| crystal | symmetry | theory | result |
|---|---|---|---|
| Li2CuPS4 | Aem2, No. 39 | r2SCAN | volume of the unit cell (Z = 4) 593.2 Å³ |
| NiMn5N5 | P4/mmm, No. 123 | r2SCAN | cell volume V (11 atoms) 104.2 Å³ |